Computed values

Task: estimate the r²SCAN result for the (01-1) surface of LuMoO4Br (space group P-1) (ending in O over Br and Lu).
Answer: azimuthally averaged tensile surface stress 0.3 N/m

Task: estimate the r2SCAN+rVV10 result for MnZrSe4 (space group C2/m, No. 12).
Answer: mean Bader charge on manganese atoms 1.16 e, mean Bader charge on zirconium atoms 2.02 e and mean Bader charge on selenium atoms -0.79 e

Q: What does HSE give for a neutral In vacancy (site 2 of 2) in In3Al2N5 (space group R-3m) (40-atom cell, from the pure elements) (remark: doubtful: it includes the strain energy of another functional's geometry)?
A: The E_f is 5.38 eV.

Task: estimate the r2SCAN with HSE06 band edges result for Se vacancy in TlPt2Se3 (space group P-3m1) (in the growth that favours it most) (remark: further charges may be stable).
Answer: ΔHf (EF = E_VBM + Eg/2) 1.74 eV

Task: estimate the GGA-PBEsol result for IrCuIn2 (space group Pmmm, No. 47).
Answer: volume 16.5 Å³/atom

Task: estimate the r²SCAN result for the (111) surface of Co2MnSn (space group Fm-3m) (ending in half a plane of Co over Sn).
Answer: E_vac − EF 4.28 eV

Task: estimate the r²SCAN result for Hf6Co5Ru (space group Immm, No. 71).
Answer: N_5d(EF) of Hf in states/(eV·Hf atom) 0.49, N_3d(EF) of Co in states/(eV·Co atom) 0.17 and N_4d(EF) of Ru in states/(eV·Ru atom) 0.17

Q: What does r2SCAN+U give for Tl2Cu(SO4)2·6H2O (space group P21/c, No. 14)?
A: The μ_0M_s is 0.035 T.

Task: estimate the r²SCAN result for Y2Ru2Zn (space group Immm).
Answer: ε″ (interband, 3 eV) 16 and ε″ (interband, 5 eV) 6.4

Q: What does r2SCAN + spin-orbit coupling give for β-PrZnPO (space group R-3m, No. 166)?
A: The a-axis Seebeck coefficient αa (undoped, T = 900 K) is 88 μV K⁻¹ and the Seebeck coefficient Sc of the undoped material at 900 K is -753 μV K⁻¹.

Task: estimate the r2SCAN+U result for Ni2GaO2(BO3) ludwigite.
Answer: high-frequency edge of the phonon DOS 1362 1/cm, highest zone-center longitudinal optical phonon frequency 1361 1/cm, average phonon frequency 459 1/cm, Debye temperature ΘD based on the mean phonon frequency ⟨ω⟩ 881 K, largest frequency gap in the phonon band structure 249 1/cm and E_ZPE 85.4 meV atom⁻¹

Q: What does PET-OMat-S (machine-learned potential) give for AlTi2BiO6 (space group I4mm)?
A: The elastic stiffness constant C44 is 25.36 GPa, the νH is 0.328, the longitudinal acoustic velocity (polycrystalline average) is 5.429 km s⁻¹, the vt (polycrystal) is 2.744 km s⁻¹ and the Debye temperature ΘD from the average sound velocity is 384.6 K.